InSi2Sb (I-42d) by r²SCAN+rVV10 → density 4.48 g/cm3, energy of cohesion 3.55 eV per atom
LaW2As5 (P4/mmm) by r²SCAN+rVV10 → density 9.64 g/cm3, E_hull (compound itself excluded from the hull) 267 meV atom⁻¹, energy of cohesion 4.81 eV per atom, total density of states (TDOS) at E_F 0.61 per eV per atom
CuAl3Se (P-3m1) by r2SCAN → density 3.86 g/cm3, E_hull (compound itself excluded from the hull) 124 meV atom⁻¹, energy of cohesion 3.78 eV per atom, total density of states (TDOS) at E_F 0.35 per eV per atom
AgHf2Te4 (P2/m) by r²SCAN+rVV10 → density 8.27 g/cm3, E_hull (compound itself excluded from the hull) 99 meV atom⁻¹, energy of cohesion 4.54 eV per atom, total density of states (TDOS) at E_F 0.38 per eV per atom